First-principles data

1. monoclinic BNi$_{2}$ (C2/m, no. 12): HSE06 unit cell volume (Z = 4) 104.4 Å³, volume per atom 8.703 Å³
2. ZnHgIn2F10 (P-1): r2SCAN unit cell volume 202.4 Å³, number of formula units Z 1
3. La3YO6 (P3m1): HSE06 unit cell volume 156.2 Å³, number of atoms in the cell 10, volume per atom 15.62 Å³
4. AuAgZn2 (Fm-3m): LDA unit cell volume (Z = 4) 235.0 Å³
5. A15 Mo3Ge (Pm-3n): r2SCAN unit cell volume 120.6 Å³, number of formula units Z 2
6. orthorhombic BRe$_{3}$ (Cmcm, no. 63): PBEsol unit cell volume 195.9 Å³, number of atoms in the cell 16
7. monoclinic Al$_{5}$As$_{4}$Ga$_{3}$Sb$_{4}$ (Cm, no. 8): r2SCAN unit cell volume (32 atoms) 849.7 Å³, volume per atom 26.55 Å³
8. monoclinic AsCs$_{2}$I$_{6}$Tl (C2/m, no. 12): r2SCAN+rVV10 unit cell volume 887.8 Å³, number of formula units Z 2